Al in place of Si at the interface of Ti(0001) on 4H-SiC(0001), 3.05×10¹⁴ per cm² by DFT-r2SCAN (remark: a lone dopant may differ; an idealized interface; this method failed its lab check on Si and Ge) -> n-SBH shift relative to the undoped interface 1.24 eV
ScAl₃N₄ (Cm, no. 8) by AFQMC on the volume (with the RPA's size correction) -> equilibrium volume V_0 from auxiliary-field QMC 11.44 A^3/atom, ΔV/V (AFQMC − DFT) 0.8 %, B_0 (AFQMC) 180 GPa
Sc2ZrGa2 (P4/mbm) by DFT-r2SCAN -> interband contribution to ε_2 at 0.5 eV 53, interband contribution to ε_2 at 0.75 eV 37, interband contribution to ε_2 at 1 eV 23, interband contribution to ε_2 at 1.25 eV 20, interband contribution to ε_2 at 1.5 eV 19, interband contribution to ε_2 at 2 eV 11
Mo(110)/Ta-terminated ε-Fe2N-structured Ta₂N(0001) interface by r2SCAN+rVV10 -> work of separation W_sep 6.36 J m-2, adhesion work (no more than twice the surface energy of the metal) 6.36 J m-2, θ_c 27.6 °, interface distance d_int 2.25 Å
Pb2O3 (P21/c), O vacancy, site 4e at 0.37 0.13 0.76, in equilibrium with the phases into which the crystal would decompose by r2SCAN with HSE06 band edges (remark: further charges may be stable) -> formation energy in the 0 charge state with the Fermi level at the valence band maximum 1.20 eV, formation energy in the -2 charge state with the Fermi level at the valence band maximum 4.85 eV
C9H9FN2O (P-1) by r2SCAN+rVV10 -> second-order elastic constant C45 3.4 GPa, second-order elastic constant C46 3.6 GPa, second-order elastic constant C56 4.1 GPa
YGe2Si6O (R-3m) by DFT-r2SCAN -> average sound velocity v_m 4.78 km s⁻¹, maximum sound velocity over all directions 7.56 km s⁻¹, minimum sound velocity over all directions 3.84 km s⁻¹, Z_ac (polycrystalline) 25.5 MRayl, Cahill's glass limit of the phonon thermal conductivity at room temperature 1.02 W m-1 K-1
SmIr2Si2 (P4/nmm) by DFT-r2SCAN -> second-order elastic constant C11 275 GPa, second-order elastic constant C12 155 GPa, second-order elastic constant C13 140 GPa, second-order elastic constant C33 294 GPa, second-order elastic constant C44 78.9 GPa, second-order elastic constant C66 71.1 GPa
Au6ZnAl (I4/mmm) by DFT-r2SCAN -> G 16.3 GPa, elastic modulus 47.2 GPa, Poisson ratio (ν) 0.45, crystallographic density D_x 15.9 g cm⁻³, bulk modulus 145 GPa, universal anisotropy factor A_U 15
CaYCuO₃ (P2₁/m, no. 11) by DFT-r2SCAN -> crystallographic density D_x 4.65 g cm⁻³, E_coh per atom 5.84 eV per atom
Rb₂Au₂Pb (C2/c, no. 15) by DFT-r2SCAN -> CIELAB lightness L* 73, CIELAB a* 0.00, b* value 0.00, CIELAB chroma C* 0.00
ScMgRh2 (P4/mmm) by DFT-r2SCAN -> mean atoms-in-molecules (AIM) charge on Sc 1.56 e, mean atoms-in-molecules (AIM) charge on Mg 1.58 e, mean atoms-in-molecules (AIM) charge on Rh -1.57 e
Na₂PbCdCl₆ (R3, no. 146), +1.5% strain along the [11̄00] axis, no transverse cell relaxation by evGW0@PBEsol -> theoretical band gap 5.5 eV
BaMoN₃ (C2/m, no. 12) by DFT-HSE06 -> theoretical min. direct gap 1.28 eV, bandgap calculated with spin–orbit coupling (SOC) 1.24 eV
Y₃IrPtAl₂Sn₂ (Amm2, no. 38) by DFT-r2SCAN -> spectral reflectance R(λ) at 450 nm 43 %, spectral reflectance R(λ) at 550 nm 48 %, spectral reflectance R(λ) at 633 nm 47 %, spectral reflectance R(λ) at 650 nm 47 %
La₂ZnSiO₆ (P1̄, no. 2) by DFT-PBEsol -> formation energy -2.9 eV per atom